DFT results

Compound	Symmetry	Theory	Result
NdMg2Cu9	P63/mmc	r2SCAN meta-GGA	resistivity times mean free path along worst axis 21.6 ×10⁻¹⁶ Ω m²
Fe₃Co	I4/mmm	r2SCAN meta-GGA	resistivity times mean free path along worst axis 11.5 ×10⁻¹⁶ Ω m²; spin polarisation of current 59 %
LaCu₂Al₃	Cmcm	r2SCAN meta-GGA	resistivity times mean free path along worst axis 44.2 ×10⁻¹⁶ Ω m²
Pt2IrTe6	C2/m	r2SCAN+rVV10	resistivity times mean free path along worst axis 62.4 ×10⁻¹⁶ Ω m²